Simulation summary

crystal	space group	method	result
BiBr6KSn	P42nm	r²SCAN+rVV10	principal component of the electric field gradient at the potassium site 0.079 ×10²¹ V/m²; K quadrupolar asymmetry parameter ηQ 0.63; K quadrupolar coupling constant CQ (absolute value) 0.115 MHz; highest pure quadrupole resonance frequency of potassium 0.061 MHz; principal component of the electric field gradient at the bismuth site 4.77 ×10²¹ V/m²; Bi quadrupolar asymmetry parameter ηQ 0.91
GaGePSr2	P21/m	r²SCAN+rVV10	principal component of the electric field gradient at the gallium site 13.6 ×10²¹ V/m²; Ga quadrupolar asymmetry parameter ηQ 0.29; Ga quadrupolar coupling constant CQ (absolute value) 56.1 MHz; highest pure quadrupole resonance frequency of gallium 28.4 MHz; principal component of the electric field gradient at the germanium site -3.10 ×10²¹ V/m²; Ge quadrupolar asymmetry parameter ηQ 0.97
CoGaTh	P-62m	r²SCAN	principal component of the electric field gradient at the thorium site 35.8 ×10²¹ V/m²; Th quadrupolar asymmetry parameter ηQ 0.18; Th quadrupolar coupling constant CQ (absolute value) 2691 MHz; highest pure quadrupole resonance frequency of thorium 802 MHz; principal component of the electric field gradient at the gallium site -5.68 ×10²¹ V/m²; Ga quadrupolar asymmetry parameter ηQ 0.25
Ga4PdRu3	Pmmm	r²SCAN	principal component of the electric field gradient at the palladium site 4.88 ×10²¹ V/m²; Pd quadrupolar asymmetry parameter ηQ 0.50; Pd quadrupolar coupling constant CQ (absolute value) 77.8 MHz; highest pure quadrupole resonance frequency of palladium 22.3 MHz
CaPdAl	P-62m	r²SCAN	principal component of the electric field gradient at the calcium site 1.93 ×10²¹ V/m²; Ca quadrupolar asymmetry parameter ηQ 0.83; Ca quadrupolar coupling constant CQ (absolute value) 1.91 MHz; highest pure quadrupole resonance frequency of calcium 0.378 MHz; principal component of the electric field gradient at the aluminum site 1.32 ×10²¹ V/m²; Al quadrupolar asymmetry parameter ηQ 0.59
AgPd	P-6m2	r²SCAN	principal component of the electric field gradient at the palladium site -1.47 ×10²¹ V/m²; Pd quadrupolar asymmetry parameter ηQ 0.00; Pd quadrupolar coupling constant CQ (absolute value) 23.5 MHz; highest pure quadrupole resonance frequency of palladium 7.05 MHz; principal component of the electric field gradient at the silver site -3.37 ×10²¹ V/m²; Ag quadrupolar asymmetry parameter ηQ 0.00
Ba2GeInSe5	Cmc21	r²SCAN+rVV10	principal component of the electric field gradient at the indium site 6.74 ×10²¹ V/m²; In quadrupolar asymmetry parameter ηQ 0.29; In quadrupolar coupling constant CQ (absolute value) 126 MHz; highest pure quadrupole resonance frequency of indium 20.8 MHz; principal component of the electric field gradient at the germanium site -9.10 ×10²¹ V/m²; Ge quadrupolar asymmetry parameter ηQ 0.06
CsCuS2SeZr	Cmcm	r²SCAN+rVV10	principal component of the electric field gradient at the selenium site 2.32 ×10²¹ V/m²; Se quadrupolar asymmetry parameter ηQ 0.58; principal component of the electric field gradient at the sulfur site 3.25 ×10²¹ V/m²; S quadrupolar asymmetry parameter ηQ 0.47; S quadrupolar coupling constant CQ (absolute value) 5.45 MHz; highest pure quadrupole resonance frequency of sulfur 2.83 MHz
AgCs2F6	I4/mmm	r²SCAN	principal component of the electric field gradient at the cesium site -0.46 ×10²¹ V/m²; Cs quadrupolar asymmetry parameter ηQ 0.01; Cs quadrupolar coupling constant CQ (absolute value) 0.038 MHz; highest pure quadrupole resonance frequency of cesium 0.008 MHz; principal component of the electric field gradient at the silver site 19.1 ×10²¹ V/m²; Ag quadrupolar asymmetry parameter ηQ 0.00
Bi4SnY5	I4/m	r²SCAN+rVV10	principal component of the electric field gradient at the tin site 2.29 ×10²¹ V/m²; Sn quadrupolar asymmetry parameter ηQ 0.00; principal component of the electric field gradient at the bismuth site 1.96 ×10²¹ V/m²; Bi quadrupolar asymmetry parameter ηQ 0.06; Bi quadrupolar coupling constant CQ (absolute value) 20.0 MHz; highest pure quadrupole resonance frequency of bismuth 3.34 MHz
Cl10Gd6Ru	P-1	r²SCAN+rVV10	principal component of the electric field gradient at the ruthenium site -19.8 ×10²¹ V/m²; Ru quadrupolar asymmetry parameter ηQ 0.18; Ru quadrupolar coupling constant CQ (absolute value) 220 MHz; highest pure quadrupole resonance frequency of ruthenium 65.6 MHz
Y2MgNiO6	R-3	r²SCAN+U	principal component of the electric field gradient at the yttrium site 9.84 ×10²¹ V/m²; Y quadrupolar asymmetry parameter ηQ 0.00; principal component of the electric field gradient at the magnesium site 0.72 ×10²¹ V/m²; Mg quadrupolar asymmetry parameter ηQ 0.00; Mg quadrupolar coupling constant CQ (absolute value) 3.45 MHz; highest pure quadrupole resonance frequency of magnesium 1.04 MHz
ordered CaIn0.75Ga0.25	P4/mmm	r²SCAN	principal component of the electric field gradient at the gallium site 1.19 ×10²¹ V/m²; Ga quadrupolar asymmetry parameter ηQ 0.00; Ga quadrupolar coupling constant CQ (absolute value) 4.90 MHz; highest pure quadrupole resonance frequency of gallium 2.45 MHz
BiO9Ta3	P21/m	r²SCAN	principal component of the electric field gradient at the bismuth site 15.0 ×10²¹ V/m²; Bi quadrupolar asymmetry parameter ηQ 0.24; Bi quadrupolar coupling constant CQ (absolute value) 153 MHz; highest pure quadrupole resonance frequency of bismuth 25.4 MHz
CuSe8V4	F-43m	r²SCAN	principal component of the electric field gradient at the copper site 0.00 ×10²¹ V/m²; principal component of the electric field gradient at the vanadium site 0.11 ×10²¹ V/m²; V quadrupolar asymmetry parameter ηQ 0.00; V quadrupolar coupling constant CQ (absolute value) 0.142 MHz; highest pure quadrupole resonance frequency of vanadium 0.030 MHz
C8H24Cl2S2Sb2Sn	P21/c	r²SCAN+rVV10	principal component of the electric field gradient at the tin site -50.1 ×10²¹ V/m²; Sn quadrupolar asymmetry parameter ηQ 0.15; principal component of the electric field gradient at the antimony site 13.2 ×10²¹ V/m²; Sb quadrupolar asymmetry parameter ηQ 0.22; Sb quadrupolar coupling constant CQ (absolute value) 173 MHz; highest pure quadrupole resonance frequency of antimony 51.4 MHz
Ag2B2SSe3	C2	r²SCAN	principal component of the electric field gradient at the silver site 9.87 ×10²¹ V/m²; Ag quadrupolar asymmetry parameter ηQ 0.03; principal component of the electric field gradient at the boron site -0.23 ×10²¹ V/m²; B quadrupolar asymmetry parameter ηQ 0.72; B quadrupolar coupling constant CQ (absolute value) 0.229 MHz; highest pure quadrupole resonance frequency of boron 0.124 MHz
C16H13BBrNO2	P21	r²SCAN+rVV10	principal component of the electric field gradient at the boron site 2.89 ×10²¹ V/m²; B quadrupolar asymmetry parameter ηQ 0.62; B quadrupolar coupling constant CQ (absolute value) 2.84 MHz; highest pure quadrupole resonance frequency of boron 1.51 MHz; principal component of the electric field gradient at the nitrogen site -9.30 ×10²¹ V/m²; N quadrupolar asymmetry parameter ηQ 0.22
Ca4ScTe5	I4/mmm	r²SCAN+rVV10	principal component of the electric field gradient at the scandium site -1.75 ×10²¹ V/m²; Sc quadrupolar asymmetry parameter ηQ 0.00; Sc quadrupolar coupling constant CQ (absolute value) 9.30 MHz; highest pure quadrupole resonance frequency of scandium 1.99 MHz
ordered ZnGa0.5Al2.5	Cmcm	r²SCAN	principal component of the electric field gradient at the zinc site 1.57 ×10²¹ V/m²; Zn quadrupolar asymmetry parameter ηQ 0.97; Zn quadrupolar coupling constant CQ (absolute value) 4.64 MHz; highest pure quadrupole resonance frequency of zinc 1.23 MHz; principal component of the electric field gradient at the gallium site 2.33 ×10²¹ V/m²; Ga quadrupolar asymmetry parameter ηQ 0.11
CTe4Y5	I4	r²SCAN+rVV10	principal component of the electric field gradient at the carbon site 1.97 ×10²¹ V/m²; C quadrupolar asymmetry parameter ηQ 0.00; principal component of the electric field gradient at the tellurium site 4.71 ×10²¹ V/m²; Te quadrupolar asymmetry parameter ηQ 0.35
AgCl6CrCs	C2	r²SCAN+U+rVV10	principal component of the electric field gradient at the chromium site 1.37 ×10²¹ V/m²; Cr quadrupolar asymmetry parameter ηQ 0.07; Cr quadrupolar coupling constant CQ (absolute value) 4.96 MHz; highest pure quadrupole resonance frequency of chromium 2.48 MHz
Mg3MnO4	Cmmm	r²SCAN+U	principal component of the electric field gradient at the manganese site 0.75 ×10²¹ V/m²; Mn quadrupolar asymmetry parameter ηQ 0.30; Mn quadrupolar coupling constant CQ (absolute value) 5.96 MHz; highest pure quadrupole resonance frequency of manganese 1.76 MHz
Hf5MgZn6	Immm	r²SCAN	principal component of the electric field gradient at the magnesium site -0.53 ×10²¹ V/m²; Mg quadrupolar asymmetry parameter ηQ 0.44; Mg quadrupolar coupling constant CQ (absolute value) 2.54 MHz; highest pure quadrupole resonance frequency of magnesium 0.735 MHz
C8H6Cl3NO	Pc	r²SCAN+rVV10	principal component of the electric field gradient at the oxygen site -15.2 ×10²¹ V/m²; O quadrupolar asymmetry parameter ηQ 0.23; O quadrupolar coupling constant CQ (absolute value) 9.41 MHz; highest pure quadrupole resonance frequency of oxygen 2.79 MHz; principal component of the electric field gradient at the nitrogen site -7.48 ×10²¹ V/m²; N quadrupolar asymmetry parameter ηQ 0.41
Cl6HgPuTl	P-31c	r²SCAN+U	principal component of the electric field gradient at the thallium site -1.27 ×10²¹ V/m²; Tl quadrupolar asymmetry parameter ηQ 0.51; principal component of the electric field gradient at the chlorine site 7.10 ×10²¹ V/m²; Cl quadrupolar asymmetry parameter ηQ 0.82; Cl quadrupolar coupling constant CQ (absolute value) 14.0 MHz; highest pure quadrupole resonance frequency of chlorine 7.77 MHz
Ca3Pd3Zn	Cmcm	r²SCAN	principal component of the electric field gradient at the zinc site 8.39 ×10²¹ V/m²; Zn quadrupolar asymmetry parameter ηQ 0.56; Zn quadrupolar coupling constant CQ (absolute value) 24.8 MHz; highest pure quadrupole resonance frequency of zinc 7.04 MHz
As2NZr6	C2/m	r²SCAN	principal component of the electric field gradient at the arsenic site 5.28 ×10²¹ V/m²; As quadrupolar asymmetry parameter ηQ 0.80; As quadrupolar coupling constant CQ (absolute value) 39.7 MHz; highest pure quadrupole resonance frequency of arsenic 21.9 MHz; principal component of the electric field gradient at the nitrogen site 1.23 ×10²¹ V/m²; N quadrupolar asymmetry parameter ηQ 0.69
Rb2AgBrF3	Amm2	r²SCAN	principal component of the electric field gradient at the bromine site 40.8 ×10²¹ V/m²; Br quadrupolar asymmetry parameter ηQ 0.10; Br quadrupolar coupling constant CQ (absolute value) 304 MHz; highest pure quadrupole resonance frequency of bromine 152 MHz
GaPd8Sn2	Immm	r²SCAN	principal component of the electric field gradient at the gallium site 4.90 ×10²¹ V/m²; Ga quadrupolar asymmetry parameter ηQ 0.87; Ga quadrupolar coupling constant CQ (absolute value) 20.3 MHz; highest pure quadrupole resonance frequency of gallium 11.3 MHz; principal component of the electric field gradient at the tin site -5.93 ×10²¹ V/m²; Sn quadrupolar asymmetry parameter ηQ 0.06
Ge2O7Rb6	P21/c	r²SCAN	principal component of the electric field gradient at the germanium site 11.1 ×10²¹ V/m²; Ge quadrupolar asymmetry parameter ηQ 0.03; Ge quadrupolar coupling constant CQ (absolute value) 52.8 MHz; highest pure quadrupole resonance frequency of germanium 8.80 MHz
Cs2PbCl6 (cesium hexachloroplumbate(IV))	Fm-3m	r²SCAN+rVV10	principal component of the electric field gradient at the cesium site 0.00 ×10²¹ V/m²; principal component of the electric field gradient at the lead site 0.00 ×10²¹ V/m²; principal component of the electric field gradient at the chlorine site 17.8 ×10²¹ V/m²; Cl quadrupolar asymmetry parameter ηQ 0.00; Cl quadrupolar coupling constant CQ (absolute value) 35.2 MHz; highest pure quadrupole resonance frequency of chlorine 17.6 MHz